Calculated properties

orthorhombic SiSe₂ was studied in diffusion Monte Carlo on cohesion (with LDA's fixed nodes), where its DMC cohesive energy equals 3.79 eV atom⁻¹. When SiSe2 (phase not stated) is measured, the cohesive energy is 3.61 eV per atom (heats of formation).
Within diffusion Monte Carlo on cohesion (with LDA's fixed nodes), orthorhombic AlScSe₃ (space group Ama2) is found to have a DMC cohesive energy of 4.49 eV atom⁻¹.
Within diffusion Monte Carlo on cohesion (with LDA's fixed nodes), CaC2O2N2 (space group R3c) is found to have a DMC cohesive energy of 5.95 eV atom⁻¹.